Compound  Space group  Method  Remark  Result
tetragonal Sc2NiRu5B2  P4/mbm  r2SCAN  -  conventional cell volume 254.6 Å³; number of atoms in the cell 20; volume per atom 12.73 Å³
YN  P63/mmc  optB88-vdW  -  conventional cell volume (4 atoms) 68.55 Å³
CrH2  Fm-3m  LDA  not the ground state; doubtful  conventional cell volume (12 atoms) 64.52 Å³; volume per atom 5.377 Å³
orthorhombic La3AlTe6  Cmc21  HSE06  -  conventional cell volume (40 atoms) 1446 Å³
HfGa2Al3  P-4m2  HISS  -  conventional cell volume (6 atoms) 106.8 Å³
orthorhombic Al3Hf2C2N3  Imm2  r2SCAN  -  conventional cell volume 205.4 Å³; number of atoms in the cell 20
defect chalcopyrite ZnGa2Se4  -  HSE06  -  conventional cell volume (Z = 2) 343.0 Å³; volume per atom 24.50 Å³
orthorhombic GdIrSb  Pnma  r2SCAN  -  conventional cell volume (12 atoms) 258.8 Å³
orthorhombic GeSeS  Ima2  PBE+D3(BJ)  -  conventional cell volume 322.4 Å³; number of formula units Z 4; volume per atom 26.86 Å³
trigonal Y6ZnSi2S14  P3  r2SCAN  -  conventional cell volume (23 atoms) 476.8 Å³
hexagonal V4AuAsN2  P-6m2  r2SCAN  -  conventional cell volume (8 atoms) 95.45 Å³
monoclinic Ba16AgCu15O24  Cm  r2SCANh  -  conventional cell volume 2370 Å³; number of formula units Z 2